First-principles data

[r2SCAN+U] Ba4FeTa10O30 (Imm2, orthorhombic): energy separation to the next valence band of the same spin = 0.99 eV, absolute energy difference between the majority- and minority-spin VBMs = 0.78 eV
[r2SCAN+rVV10] K3Ho3US8 (R-3m, rhombohedral): energy separation to the next valence band of the same spin = 0.05 eV
[DFT-r2SCAN] KLiNpF6 (P-31c, trigonal): energy separation to the next valence band of the same spin = 0.00 eV
[r2SCAN+U] Li3Cr3TiO8 (R-3m, rhombohedral): energy separation to the next valence band of the same spin = 0.18 eV
[r2SCAN+U] Sr2Mn(BO3)2 (R-3m, rhombohedral): energy separation to the next valence band of the same spin = 0.39 eV
[DFT-r2SCAN] ScRuSbO6 (P4_2nm, tetragonal): energy separation to the next valence band of the same spin = 0.00 eV
[r2SCAN+U] Rb2TlNiF6 (R-3, rhombohedral): energy separation to the next valence band of the same spin = 0.55 eV
[r2SCAN+rVV10] RaGdAgTe3 (Cmcm, orthorhombic): energy separation to the next valence band of the same spin = 0.01 eV